Computed values

DFT (r2SCAN) run on orthorhombic GdNiSi2 in Cmcm, #63 finished: ρ_calc = 6.90 g cm⁻³, signed distance to the hull of all other phases (positive above) = -33 meV per atom, atomization energy per atom = 5.35 eV/atom, total DOS at the Fermi energy = 0.35 per eV per atom
hybrid DFT (HSE06) run on tetragonal Cu2IBr in P-4m2, #115 finished: calculated smallest direct band-gap energy Eg,dir = 2.33 eV